{"formula": "Ga3Ge2MnSc3", "sg": "P-62m, No. 189", "case": "neutral Sc vacancy defect (Vac(Sc)), Sc-rich", "xc": "r²SCAN", "E_f [eV]": 2.46}
{"formula": "IrO6ScSr3", "sg": "R-3c, No. 167", "xc": "r²SCAN", "square root of the c-axis mean-square displacement (MSD) of Sr at 298 K [Å]": 0.076, "rms displacement of Sr perpendicular to c at 298 K [Å]": 0.073, "square root of the c-axis mean-square displacement (MSD) of Sc at 298 K [Å]": 0.063, "rms displacement of Sc perpendicular to c at 298 K [Å]": 0.064, "square root of the c-axis mean-square displacement (MSD) of Ir at 298 K [Å]": 0.050, "rms displacement of Ir perpendicular to c at 298 K [Å]": 0.055}
{"formula": "GaGe3HfSc", "sg": "Amm2, No. 38", "xc": "r²SCAN", "interband part of Im ε(ω) at a photon energy of 0.5 eV": 52, "interband part of Im ε(ω) at a photon energy of 0.75 eV": 48, "interband part of Im ε(ω) at a photon energy of 1 eV": 35, "interband part of Im ε(ω) at a photon energy of 1.25 eV": 25, "interband part of Im ε(ω) at a photon energy of 1.5 eV": 22, "interband part of Im ε(ω) at a photon energy of 2 eV": 23}
{"formula": "Fm-3m GeTe(110) on Fd-3m Ge(100), fit 4", "xc": "r²SCAN+rVV10 with HSE06 band edges", "VBO (film relative to the substrate) [eV]": 0.119, "CBO (film relative to the substrate) [eV]": -0.270}
{"formula": "SrCaNi", "sg": "P21/m", "xc": "r²SCAN+rVV10", "product of resistivity and electron mean free path along the least favourable axis [×10⁻¹⁶ Ω m²]": 29.8}
{"formula": "Sc2TeO6", "sg": "P42/mnm", "case": "Sc on Te's site", "xc": "r²SCAN with HSE06 band edges", "unpaired electron count at charge 0": 1, "unpaired electron count at charge -1": 0.00, "unpaired electron count at charge -2": 1, "unpaired electron count at charge -3": 0.00}
{"formula": "BCoMgO4", "sg": "Pnma, No. 62", "xc": "r²SCAN+U", "electron effective mass along the c axis [mₑ]": 1.6, "effective mass of electrons along the crystallographic b axis [mₑ]": 3.3}
{"formula": "AsPRu", "sg": "Pmn2_1, No. 31", "xc": "r²SCAN", "optical permittivity ε_opt": 18.7, "ε0 − ε∞": 11.4, "refractive index": 4.32, "Δn": 0.542, "below-bandgap Fresnel reflectance": 0.390, "high-frequency polarizability α∞ [Å³ per formula unit]": 9.61}